Computed values

Calculations on Si2STeSe2 (Cm, No. 8) with LDA yield a conventional cell volume of 331.3 Å³ and a number of formula units Z of 2. With r2SCAN, we obtain for BaIrZn2Al (P4/mmm, No. 123) a conventional cell volume of 115.0 Å³ and a number of formula units Z of 1. Calculations on Co9AlGa2 (Immm) with SevenNet-0 (machine-learned potential) yield a conventional cell volume (24 atoms) of 273.5 Å³. With PBE, we obtain for Sn2As2O7 (P2_1/c, No. 14) a conventional cell volume of 399.6 Å³, a number of formula units Z of 2 and a volume per atom of 18.17 Å³. Calculations on SrNi2In2 (C2/m, No. 12) with PET-OMat-S (machine-learned potential) yield a conventional cell volume of 218.1 Å³ and a number of atoms in the cell of 10. Calculations on Ti4Co7Ge6 (Im-3m, No. 229) with r2SCAN yield a conventional cell volume (Z = 2) of 437.4 Å³ and a volume per atom of 12.87 Å³. With GFN1-xTB (tight binding), we obtain for anatase TiO2 (I41/amd) a conventional cell volume of 122.1 Å³ and a number of atoms in the cell of 12. Calculations on TiAlC2 (P4/mmm) with PBEsol yield a conventional cell volume of 39.31 Å³, a number of atoms in the cell of 4 and a volume per atom of 9.829 Å³.